DFT results

- alpha-oxygen (O): r2SCAN+D3(BJ) unit-cell volume (4 atoms) 71.16 Å³
- AlB2-type HfB2 (space group P6/mmm): DFT (PBE) unit cell volume (3 atoms) 29.97 Å³
- Pd1 Pt1 Te2 (space group Pmmm): PET-OMat-S (machine-learned potential) unit cell volume (Z = 1) 109.7 Å³
- TlSe-type InGaSe2: DFT-LDA unit cell volume 385.6 Å³, number of formula units Z 4
- CrB-type ScSi (space group Cmcm): vdW-DF2 cell volume V (Z = 4) 151.3 Å³
- C4 Mo1 Ta1 V2 (space group Pmm2): PET-OMAD-S (machine-learned potential) unit cell volume 77.71 Å³, number of formula units Z 1
- InSbNAs (space group R3m): r2SCAN meta-GGA unit cell volume (hexagonal axes, Z = 6) 538.7 Å³, volume per atom 22.44 Å³
- Be1 Ge1 P4 Sn1 Zn1 (space group Aem2): PET-MAD-S 1.6 (machine-learned potential) unit cell volume (32 atoms) 642.6 Å³, volume per atom 20.08 Å³
- Fe1 Ga3 (space group P42/mnm): N12 volume of the unit cell 244.3 Å³, number of atoms in the cell 16
- Cl4 Cs2 F2 Mn1 (space group I4/mmm): r2SCAN+rVV10 volume of the conventional unit cell 472.9 Å³, number of formula units Z 2
- CdSrICl3 (space group R3m): DFT (PBEsol) unit cell volume (hexagonal axes) 563.6 Å³, number of formula units Z 3, volume per atom 31.31 Å³
- Ba2SrTaO6 (space group C2/m): DFT (PBEsol) unit-cell volume (Z = 2) 320.4 Å³, volume per atom 16.02 Å³
- Li1 Na2 S3 Sb1 Se1 (space group Cm): DFT (PBEsol) cell volume 363.4 Å³, number of formula units Z 2, volume per atom 22.71 Å³
- Y2GaAu (space group Amm2): PET-OMAD-S (machine-learned potential) unit cell volume (Z = 2) 184.0 Å³
- rhombohedral CsGeBr3 (space group R3m): DFT (PBEsol) unit-cell volume (hexagonal axes, 15 atoms) 494.0 Å³
- Al1 Nb1 Ti1 (space group Imma): PET-OMat-S (machine-learned potential) unit-cell volume (Z = 4) 204.7 Å³